Calculated properties

CsK2As7P4 (space group P21/c); r2SCAN+rVV10; net magnetic moment: 0.00 μB/formula unit